NiMn₃Cr₈S₁₆ in #160 by r2SCAN → conventional cell volume (hexagonal axes) 1523 Å³, number of atoms in the cell 84
Ga₄As₃Bi in #25 by PBEsol → conventional cell volume 197.6 Å³, number of formula units Z 1
rock salt lead telluride in #225 by LDA → conventional cell volume 260.6 Å³, number of formula units Z 4
KRh₂P₂ in #139 by r2SCAN+rVV10 → conventional cell volume 195.7 Å³, number of atoms in the cell 10
ZnBiP₁₄ in #62 by r2SCAN → conventional cell volume 1360 Å³, number of atoms in the cell 64
TiCo₄Ni in #216 by PBEsol → conventional cell volume (24 atoms) 273.5 Å³
LaCuAgIn in #216 by r2SCAN → conventional cell volume (Z = 4) 349.1 Å³
Ca₂ZnSO₆ in #148 by MACE-MPA-0 (machine-learned potential) → conventional cell volume (hexagonal axes, 30 atoms) 314.3 Å³